{"compound": "hexagonal YPtIn", "space_group": "P-62m", "method": "r2SCAN meta-GGA", "resistivity temperature coefficient α at 300 K [% per K]": 0.35, "resistivity ρ at T = 77 K [uOhm cm]": 8.4, "300 K resistivity of a 8 nm line along the most conductive of the three axes [uOhm cm]": 30, "current-weighted electron mean free path at 300 K [nm]": 4.6, "Drude momentum relaxation time at 300 K [fs]": 7.1, "Wiedemann–Franz electronic thermal conductivity at 300 K [W/(m·K)]": 17}